Computed values

At the r2SCAN level, KNaZnO₂ [C2/c] shows a field gradient Vzz (O) of -3.59 ×10²¹ V/m², a field gradient's asymmetry (O) of 0.77, a quadrupole coupling size (O) of 2.22 MHz and a highest NQR line (O) of 0.612 MHz.
According to r2SCAN, Sc₃Ir₄In [R-3m] has a field gradient Vzz (In) of 1.65 ×10²¹ V/m², a field gradient's asymmetry (In) of 0.00, a quadrupole coupling size (In) of 30.9 MHz and a highest NQR line (In) of 5.15 MHz.
According to r2SCAN, GdNbO₄ [P2/c] has a field gradient Vzz (Gd) of -6.69 ×10²¹ V/m², a field gradient's asymmetry (Gd) of 0.69, a quadrupole coupling size (Gd) of 205 MHz, a highest NQR line (Gd) of 111 MHz, a field gradient Vzz (Nb) of -12.0 ×10²¹ V/m² and a field gradient's asymmetry (Nb) of 0.14.
According to r2SCAN, Ga₄Al₂O₉ [P-3c1] has a field gradient Vzz (Al) of 0.57 ×10²¹ V/m², a field gradient's asymmetry (Al) of 0.00, a quadrupole coupling size (Al) of 2.01 MHz and a highest NQR line (Al) of 0.604 MHz.
According to r2SCAN, Na₃BO₃ [P2₁/c] has a field gradient Vzz (B) of 2.65 ×10²¹ V/m², a field gradient's asymmetry (B) of 0.02, a quadrupole coupling size (B) of 2.60 MHz and a highest NQR line (B) of 1.30 MHz.
At the r²SCAN+rVV10 level, GeOF₂ [C2/m] shows a field gradient Vzz (Ge) of -8.86 ×10²¹ V/m², a field gradient's asymmetry (Ge) of 0.05, a quadrupole coupling size (Ge) of 42.0 MHz, a highest NQR line (Ge) of 7.00 MHz, a field gradient Vzz (O) of 13.1 ×10²¹ V/m² and a field gradient's asymmetry (O) of 0.84.
At the r2SCAN level, Ni₉AlGe₂ [P4/mmm] shows a field gradient Vzz (Al) of -0.07 ×10²¹ V/m², a field gradient's asymmetry (Al) of 0.00, a quadrupole coupling size (Al) of 0.237 MHz, a highest NQR line (Al) of 0.071 MHz, a field gradient Vzz (Ge) of 0.36 ×10²¹ V/m² and a field gradient's asymmetry (Ge) of 0.00.
According to r2SCAN, TbTl₃ [Pm-3m] has a field gradient Vzz (Tb) of 0.00 ×10²¹ V/m², a field gradient Vzz (Tl) of 29.2 ×10²¹ V/m² and a field gradient's asymmetry (Tl) of 0.00.
According to r²SCAN+rVV10, Cs₃Pb₂I₅Br₂ [I4/mmm] has a field gradient Vzz (Pb) of -4.00 ×10²¹ V/m², a field gradient's asymmetry (Pb) of 0.00, a field gradient Vzz (Br) of 13.6 ×10²¹ V/m², a field gradient's asymmetry (Br) of 0.00, a quadrupole coupling size (Br) of 102 MHz and a highest NQR line (Br) of 50.8 MHz.
According to r2SCAN, Ca₃Pd₈Cu [R3m] has a field gradient Vzz (Cu) of -0.81 ×10²¹ V/m², a field gradient's asymmetry (Cu) of 0.00, a quadrupole coupling size (Cu) of 4.29 MHz and a highest NQR line (Cu) of 2.15 MHz.
According to r2SCAN, La4RhGe [P21/m] has a field gradient Vzz (Rh) of 9.96 ×10²¹ V/m², a field gradient's asymmetry (Rh) of 0.90, a field gradient Vzz (Ge) of -5.35 ×10²¹ V/m², a field gradient's asymmetry (Ge) of 0.19, a quadrupole coupling size (Ge) of 25.3 MHz and a highest NQR line (Ge) of 4.21 MHz.
At the r2SCAN level, Zr₂TaRu₃ [Cmmm] shows a field gradient Vzz (Zr) of -1.00 ×10²¹ V/m², a field gradient's asymmetry (Zr) of 0.44, a quadrupole coupling size (Zr) of 4.24 MHz, a highest NQR line (Zr) of 1.23 MHz, a field gradient Vzz (Ta) of 2.96 ×10²¹ V/m² and a field gradient's asymmetry (Ta) of 0.89.
According to r2SCAN, ZrOS [P213] has a field gradient Vzz (Zr) of 5.95 ×10²¹ V/m², a field gradient's asymmetry (Zr) of 0.00, a quadrupole coupling size (Zr) of 25.3 MHz, a highest NQR line (Zr) of 7.60 MHz, a field gradient Vzz (O) of -2.51 ×10²¹ V/m² and a field gradient's asymmetry (O) of 0.00.
According to r2SCAN, MgInGaS₄ [Imma] has a field gradient Vzz (Mg) of 0.37 ×10²¹ V/m², a field gradient's asymmetry (Mg) of 0.30, a quadrupole coupling size (Mg) of 1.80 MHz, a highest NQR line (Mg) of 0.529 MHz, a field gradient Vzz (In) of -2.17 ×10²¹ V/m² and a field gradient's asymmetry (In) of 0.65.
At the r²SCAN+rVV10 level, Rb₂Cd₂Te₂S [C2/m] shows a field gradient Vzz (Rb) of 4.36 ×10²¹ V/m², a field gradient's asymmetry (Rb) of 0.10, a quadrupole coupling size (Rb) of 14.1 MHz, a highest NQR line (Rb) of 7.06 MHz, a field gradient Vzz (Cd) of -4.84 ×10²¹ V/m² and a field gradient's asymmetry (Cd) of 0.72.
At the r2SCAN level, HfAg₂Zn₃ [P6/mmm] shows a field gradient Vzz (Hf) of 16.8 ×10²¹ V/m², a field gradient's asymmetry (Hf) of 0.00, a quadrupole coupling size (Hf) of 1368 MHz, a highest NQR line (Hf) of 293 MHz, a field gradient Vzz (Ag) of -3.81 ×10²¹ V/m² and a field gradient's asymmetry (Ag) of 0.00.
At the r2SCAN level, ZrFe₄Si₂ [Pnnm] shows a field gradient Vzz (Zr) of -5.15 ×10²¹ V/m², a field gradient's asymmetry (Zr) of 0.77, a quadrupole coupling size (Zr) of 21.9 MHz, a highest NQR line (Zr) of 6.03 MHz, a field gradient Vzz (Si) of 1.06 ×10²¹ V/m² and a field gradient's asymmetry (Si) of 0.72.
According to r²SCAN+U, InU3O10 [P-1] has a field gradient Vzz (In) of 14.5 ×10²¹ V/m², a field gradient's asymmetry (In) of 0.78, a quadrupole coupling size (In) of 271 MHz and a highest NQR line (In) of 42.9 MHz.
At the r²SCAN+rVV10 level, TlCeHgSe₃ [Cmcm] shows a field gradient Vzz (Tl) of 3.81 ×10²¹ V/m².
According to r²SCAN+rVV10, AgMgTe₂ [Amm2] has a field gradient Vzz (Ag) of -3.52 ×10²¹ V/m², a field gradient's asymmetry (Ag) of 0.47, a field gradient Vzz (Mg) of 0.37 ×10²¹ V/m², a field gradient's asymmetry (Mg) of 0.11, a quadrupole coupling size (Mg) of 1.76 MHz and a highest NQR line (Mg) of 0.527 MHz.
At the r2SCAN level, Sc₆GeSi₂Se₃ [C2/m] shows a field gradient Vzz (Ge) of -1.96 ×10²¹ V/m², a field gradient's asymmetry (Ge) of 0.38, a quadrupole coupling size (Ge) of 9.27 MHz, a highest NQR line (Ge) of 1.53 MHz, a field gradient Vzz (Si) of -0.72 ×10²¹ V/m² and a field gradient's asymmetry (Si) of 0.08.
At the r²SCAN+rVV10 level, Y₂Sb₂O [C2/m] shows a field gradient Vzz (O) of 0.63 ×10²¹ V/m², a field gradient's asymmetry (O) of 0.16, a quadrupole coupling size (O) of 0.391 MHz and a highest NQR line (O) of 0.117 MHz.
According to r2SCAN, ZnTiN₂ [Pna2₁] has a field gradient Vzz (Zn) of -0.79 ×10²¹ V/m², a field gradient's asymmetry (Zn) of 0.96, a quadrupole coupling size (Zn) of 2.34 MHz, a highest NQR line (Zn) of 0.622 MHz, a field gradient Vzz (Ti) of 1.36 ×10²¹ V/m² and a field gradient's asymmetry (Ti) of 0.88.
At the r²SCAN+rVV10 level, CsSb2Br7 [P-1] shows a field gradient Vzz (Cs) of 1.01 ×10²¹ V/m², a field gradient's asymmetry (Cs) of 0.20, a quadrupole coupling size (Cs) of 0.084 MHz and a highest NQR line (Cs) of 0.018 MHz.
At the r2SCAN level, CaY₂Pd₄Ga₂ [C2/m] shows a field gradient Vzz (Ga) of 9.82 ×10²¹ V/m², a field gradient's asymmetry (Ga) of 0.17, a quadrupole coupling size (Ga) of 40.6 MHz and a highest NQR line (Ga) of 20.4 MHz.
At the r2SCAN level, Mg₂Pd₆P [Immm] shows a field gradient Vzz (Mg) of 0.05 ×10²¹ V/m², a field gradient's asymmetry (Mg) of 0.78, a quadrupole coupling size (Mg) of 0.223 MHz, a highest NQR line (Mg) of 0.061 MHz, a field gradient Vzz (P) of 0.64 ×10²¹ V/m² and a field gradient's asymmetry (P) of 0.91.
At the r2SCAN level, Co₅NiPt₄ [Pmmm] shows a field gradient Vzz (Ni) of 2.43 ×10²¹ V/m², a quadrupole coupling size (Ni) of 9.50 MHz and a highest NQR line (Ni) of 4.75 MHz.
According to r2SCAN, SrCaMgZn [P4mm] has a field gradient Vzz (Zn) of -0.41 ×10²¹ V/m², a field gradient's asymmetry (Zn) of 0.00, a quadrupole coupling size (Zn) of 1.20 MHz and a highest NQR line (Zn) of 0.361 MHz.
According to r²SCAN+rVV10, Sc₂PBr₂ [P-3m1] has a field gradient Vzz (Br) of 1.29 ×10²¹ V/m², a field gradient's asymmetry (Br) of 0.00, a quadrupole coupling size (Br) of 9.64 MHz and a highest NQR line (Br) of 4.82 MHz.
According to r2SCAN, LaNi₂Ag₃ [P6/mmm] has a field gradient Vzz (La) of 9.40 ×10²¹ V/m², a field gradient's asymmetry (La) of 0.00, a quadrupole coupling size (La) of 46.8 MHz, a highest NQR line (La) of 10.0 MHz, a field gradient Vzz (Ni) of -1.11 ×10²¹ V/m² and a field gradient's asymmetry (Ni) of 0.00.
According to r2SCAN, Zr₃Fe₂Co [Cmmm] has a field gradient Vzz (Co) of 0.83 ×10²¹ V/m², a field gradient's asymmetry (Co) of 0.05, a quadrupole coupling size (Co) of 8.40 MHz and a highest NQR line (Co) of 1.80 MHz.
According to r²SCAN+rVV10, SrCuScTeSe2 [Cmcm] has a field gradient Vzz (Sr) of -2.46 ×10²¹ V/m², a field gradient's asymmetry (Sr) of 0.76, a quadrupole coupling size (Sr) of 18.1 MHz, a highest NQR line (Sr) of 2.87 MHz, a field gradient Vzz (Cu) of 1.67 ×10²¹ V/m² and a field gradient's asymmetry (Cu) of 0.32.